r²SCAN gives Zr26Pd21Cu5Sn26 in R3 a net moment of 0.00 μB/formula unit. r²SCAN predicts that Mn3BiO8 in R-3m (remark: another spin order may be lower) has a total magnetic moment of 8.00 μB per formula unit. r²SCAN+rVV10 predicts that MgTc in P4/nmm has a total magnetic moment of 0.00 μB/formula unit. r²SCAN gives gamma-cesium lead triiodide a total magnetic moment per formula unit of 0.00 μB. r²SCAN+rVV10 predicts that europium orthosilicate in P2_1/m has a total magnetic moment of 14.0 μB per formula unit. mTASK gives manganese selenide in P-3m1 a magnetic moment of 0.00 μB/formula unit. HSE predicts that full-Heusler MnCo2Si has a magnetic moment per formula unit of 5.05 μB. r²SCAN gives NiPt2Hg2 in I4/mmm a net moment of 0.00 μB/formula unit. r²SCAN gives TaZn2Al in P4/mmm a total spin moment of 0.00 μB/formula unit. GGA-PBE predicts that HfVN2 in P4/mmm (remark: not the ground state) has a net magnetic moment of 1.53 μB/formula unit. GGA-PBEsol predicts that chromium sesquisulfide in R-3c has a magnetic moment of 0.00 μB/formula unit. r²SCANh gives Cu16Ga16TeSe16S15 in P2 a total magnetic moment per formula unit of 0.00 μB. WC predicts that LuNi5 in P6/mmm has a magnetic moment of 1.47 μB per formula unit. r²SCAN gives Al2PN in I-42d a net moment m per formula unit of 0.00 μ_B. GGA-PBEsol predicts that CsCl-type ScCo has a total spin moment of 0.00 μB per formula unit. r²SCAN+rVV10 predicts that TlAgSe in Pnma has a magnetic moment of 0.00 μB/formula unit. r²SCAN gives Cd2ZnTe2Se in Cmc2_1 a net moment of 0.00 μB/formula unit. r²SCAN gives chalcopyrite copper iron sulfide a magnetic moment of 0.00 μB/formula unit. r²SCAN gives Y2Mn3N4 in P-1 a net magnetic moment of 0.00 μB per formula unit. GGA-PBEsol predicts that CuHg(SeO3)2 in P21/c (remark: in its own antiferromagnetic order) has a total spin moment of 0.00 μB per formula unit. PBE+U predicts that Gd2Pt2O7 pyrochlore (remark: other calculations of this phase find no net moment) has a magnetic moment of 14.00 μB per formula unit. r²SCAN predicts that Ta2Ru4SnGe in I4_1/amd has a net moment per formula unit of 0.00 μB. HSE predicts that vanadium(II) phosphate in R-3m has a total spin moment per formula unit of 0.00 μB. r²SCAN gives MgBePN3 in Cc a total spin moment per formula unit of 0.00 μB. GGA-PBEsol gives PdCo3 in Cmmm (remark: another spin order may be lower) a magnetic moment of 5.44 μB/formula unit. HSE predicts that SrPbCl2F2 in P4mm has a magnetic moment of 0.00 μB/formula unit. r²SCAN gives YRu2B2 in I4/mmm a magnetic moment per formula unit of 0.00 μB. vdW-DF-cx predicts that Pb4S3I2 in R-3m has a net moment of 0.00 μB/formula unit. r²SCAN+rVV10 predicts that BSe in P-62c has a magnetic moment of 0.00 μB/formula unit. r²SCAN+rVV10 predicts that CaIn2Sb2 in P63/mmc has a total magnetic moment of 0.00 μB per formula unit. vdW-DF3-opt2 gives Bi2OSe2 in P4/nmm a total spin moment per formula unit of 0.00 μB. r²SCAN+rVV10 predicts that Cr2CCl2 in R-3m has a net magnetic moment of 0.00 μB per formula unit.